First-principles data

When the (001) surface of Y4PtS2 (Cmcm) (terminated by a half-occupied layer of YPt over Y) is calculated with DFT-r2SCAN, the specific surface energy is 1.26 J/m². We ran r2SCAN+U+rVV10 on the (10-11) surface of CdCl2-type nickel(II) iodide (terminated by I over Ni) and found that its specific surface energy is 0.33 J/m². We ran r2SCAN+rVV10 on the (13-3) surface of AuSi2P3 (Cc) and found that its specific surface energy is 0.83 J/m². We ran mBEEF on the (11-20) surface of Nb4SnC2P (P-6m2) (t_film = 8.1 Å) (remark: doubtful: it includes the strain energy of another functional's geometry) and found that its specific surface energy is 2.20 J/m². When the (112) surface of TiRhAs (Pnma) is calculated with DFT-r2SCAN, the specific surface energy is 1.61 J/m². When the (10-1) surface of ScHf2Zr3N6 (C2/m) (ending in ScHf2Zr3N6 over ScHf2Zr3N6) is calculated with DFT-r2SCAN, the specific surface energy is 1.61 J/m². We ran r2SCAN+SOC on the (100) surface of GeSiC2 (Ama2) (t_film = 13.2 Å) (remark: doubtful: it includes the strain energy of another functional's geometry) and found that its specific surface energy is -0.27 J/m². When the (110) surface of V3Cr5 (P4/mmm) (t_film = 10.1 Å) is calculated with PET-OMat-S (machine-learned potential), the specific surface energy is 3.00 J/m². We ran r2SCAN+rVV10 on the (105) surface of Fe3Co7 (P4/mmm) and found that its specific surface energy is 2.94 J/m². When the (001) surface of dimolybdenum nitride (I4_1/amd) (terminated by Mo over N) is calculated with DFT-r2SCAN, the specific surface energy is 1.96 J/m². When the (201) surface of BaCuSi (Pnma) is calculated with DFT-r2SCAN, the specific surface energy is 0.71 J/m². When the (201) surface of RbKBi2O6 (P4/mmm) is calculated with DFT-r2SCAN, the specific surface energy is 0.81 J/m². When the (001) surface of Pd6CuGa5 (P2/m) (12.3 Å film) is calculated with PET-MAD-S 1.6 (machine-learned potential), the specific surface energy is 1.20 J/m². When the (0001) surface of Ba7LaRh3 (Cm) is calculated with r2SCAN+rVV10, the specific surface energy is 0.29 J/m². When the (0001) surface of LuCuSi (P6_3/mmc) (terminated by a half-occupied layer of Lu over CuSi) is calculated with DFT-r2SCAN, the specific surface energy is 1.77 J/m². We ran DFT-r2SCAN on the (11-1) surface of HfNbO3N (P2_1) and found that its specific surface energy is 1.42 J/m². When the (100) surface of HfRuIrGa (F-43m) (terminated by a half-occupied layer of RuIr over HfGa) is calculated with DFT-r2SCAN, the specific surface energy is 2.69 J/m². We ran PET-OMat-S (machine-learned potential) on the (110) surface of RuPtNi2 (P4/mmm) (t_film = 5.6 Å) and found that its specific surface energy is 2.38 J/m². We ran DFT-PBEsol on the (0001) surface of Li5Ga2Al2 (P-3m1) and found that its specific surface energy is 0.56 J/m². When the (100) surface of BaBi2S4 (Cmcm) (terminated by BaBi2S4 over BaBi2S4) is calculated with r2SCAN+rVV10, the specific surface energy is 0.66 J/m². When the (211) surface of A15 tungsten is calculated with DFT-r2SCAN, the specific surface energy is 3.79 J/m². When W (Im-3m) is measured, the mean surface energy is 2.9 J/m² (crystal-vapor). We ran DFT-r2SCAN on the (10-10) surface of Sc3Cu2Ga (P-3m1) and found that its specific surface energy is 1.54 J/m². We ran DFT-r2SCAN on the (011) surface of Li3SbO4 (P2/c) and found that its specific surface energy is 0.99 J/m². We ran DFT-r2SCAN on the (001) surface of Nb5GaSb2 (I4/mcm) and found that its specific surface energy is 1.76 J/m².